Computed values

r²SCAN gives NiCu$_3$ in R-3m a compression modulus of 179 GPa.
r²SCAN gives Th2ZrN3 in P-3m1 a compression modulus of 201 GPa.
r²SCAN predicts that seligmannite (PbCuAsS$_3$) has a compression modulus of 31 GPa.
GGA-PBEsol gives Mg$_2$SiTe$_4$ in I-42m a compression modulus of 23 GPa.
r²SCAN predicts that LaMnFeSi$_2$ in I-4m2 has a compression modulus of 92 GPa.
r²SCAN predicts that CaIr$_2$B$_2$ in Fddd has a compression modulus of 188 GPa.
r²SCAN gives RuBe$_2$ in P6$_3$/mmc a compression modulus of 211 GPa.
r²SCAN predicts that Y$_3$MgRh$_3$Zn$_2$ in Amm2 has a compression modulus of 100 GPa.
r2SCAN+rVV10 gives C$_8$H$_6$ClN$_3$O$_2$S$_4$ in P-1 a compression modulus of 13 GPa.
r²SCAN predicts that Ru2Ta3O10 in P42/mnm has a compression modulus of 262 GPa.
r²SCAN predicts that Ti$_2$Ta$_4$Cr$_{11}$Si in P-3m1 has a compression modulus of 243 GPa.
GGA-PBEsol gives BaCrPO₆ in P312 (on the lattice of BaMoPO6) a compression modulus of 86 GPa.
r²SCAN predicts that NiRh$_2$Pd$_2$CdZn$_4$ in P4/mmm has a compression modulus of 165 GPa.
GGA-PBEsol gives HfRh$_5$ in Cmmm a compression modulus of 258 GPa.
r2SCAN+U gives NaCr$_3$O$_8$ in C2/m a compression modulus of 45 GPa.
OFR2 predicts that γ′-Ni$_3$Al in Pm-3m has a compression modulus of 210 GPa. As measured, Ni3Al (Pm-3m) has a bulk modulus of 179.3 GPa (L1_2).
r²SCAN gives Rh2HfSn in I4/mmm a compression modulus of 197 GPa.
r2SCAN+U predicts that Ba$_3$NiSn$_2$O$_9$ in P-3m1 has a compression modulus of 112 GPa.
r2SCAN+rVV10 gives SrMgAsF in P4/nmm a compression modulus of 55 GPa.
r2SCAN+rVV10 predicts that Sr$_2$SnGeSe$_4$ in P2/m has a compression modulus of 52 GPa.
r²SCAN predicts that Ni8Rh in I4/mmm has a compression modulus of 222 GPa.
r²SCAN gives ZrRhB$_4$ in Pbam a compression modulus of 260 GPa.
r²SCAN gives K$_2$LiBO$_3$ in C2 a compression modulus of 49 GPa.
r2SCAN+rVV10 gives RbAg$_2$Te$_2$ in I4/mmm a compression modulus of 29 GPa.
r2SCAN+U predicts that Ba$_2$Co$_2$F$_{11}$ in P3$_2$ has a compression modulus of 15 GPa.
r2SCAN+rVV10 predicts that BaGe in I4$_1$/amd has a compression modulus of 31 GPa.
r²SCAN predicts that HoRh2 in Fd-3m has a compression modulus of 172 GPa.
r²SCAN gives Gd2Hf4O11 in Cm a compression modulus of 218 GPa.
r²SCAN gives Sr$_8$Ru$_3$N$_8$ in C2/m a compression modulus of 68 GPa.
r²SCAN gives MgAu$_2$Bi in P4/mmm a compression modulus of 84 GPa.
GGA-PBEsol gives YCuC$_2$ in Amm2 a compression modulus of 149 GPa.
r²SCAN gives Ca$_3$Pd$_2$In$_3$Ge in P-62m a compression modulus of 60 GPa.